DFT results

- SrAg6In6 (space group Immm, orthorhombic): r2SCAN Fermi-level DOS projected onto Sr 4d orbitals (per eV per Sr atom) 0.64, Fermi-level DOS projected onto Ag 4d orbitals (per eV per Ag atom) 0.052, Fermi-level DOS projected onto In 5s orbitals (per eV per In atom) 0.072, Fermi-level DOS projected onto In 5p orbitals (per eV per In atom) 0.37
- Ba5Zn4Ga (space group P4/mmm, tetragonal): r2SCAN Fermi-level DOS projected onto Ba 5d orbitals (per eV per Ba atom) 0.79, Fermi-level DOS projected onto Zn 3d orbitals (per eV per Zn atom) 0.005, Fermi-level DOS projected onto Ga 4s orbitals (per eV per Ga atom) 0.042, Fermi-level DOS projected onto Ga 4p orbitals (per eV per Ga atom) 0.78
- Y8Ge3SbTe4 (space group R-3m, rhombohedral): r2SCAN+rVV10 Fermi-level DOS projected onto Te 5p orbitals (per eV per Te atom) 0.038
- V3Ru2Rh (space group P4/mmm, tetragonal): r2SCAN Fermi-level DOS projected onto V 3d orbitals (per eV per V atom) 1.41, Fermi-level DOS projected onto Ru 4d orbitals (per eV per Ru atom) 0.68, Fermi-level DOS projected onto Rh 4d orbitals (per eV per Rh atom) 0.55